With SevenNet-0 (machine-learned potential), we obtain for LaSbO4 (I41/a) a volume of the unit cell (24 atoms) of 353.7 Å³.

With PET-OMat-S (machine-learned potential), we obtain for monoclinic Al2In2AsSb3 (C2, #5) a volume of the unit cell of 501.0 Å³ and a number of formula units Z of 2.

Calculations on Hf2SnS5Se (Cm) with PET-MAD-S 1.6+D3(BJ) (machine-learned potential) yield a volume of the unit cell of 416.0 Å³, a number of atoms in the cell of 18 and a volume per atom of 23.11 Å³.

With PBEsol, we obtain for Li4Ge4As3P (R3m) a volume of the unit cell (hexagonal axes) of 692.9 Å³ and a number of formula units Z of 3.

Calculations on orthorhombic Sr4SiGeO8 (F222, #22) with HSE06 yield a volume of the unit cell of 874.0 Å³, a number of formula units Z of 4 and a volume per atom of 15.61 Å³.

With r2SCAN, we obtain for monoclinic Mn4FeGe (Cm, #8) a volume of the unit cell (12 atoms) of 160.9 Å³ and a volume per atom of 13.41 Å³.

With r2SCAN, we obtain for tetragonal Fe4Ni15As (P4/mmm, #123) a volume of the unit cell (20 atoms) of 218.8 Å³.

With r2SCAN, we obtain for cubic Ru2GaAl (Fm-3m, #225) a volume of the unit cell of 213.8 Å³, a number of atoms in the cell of 16 and a volume per atom of 13.36 Å³.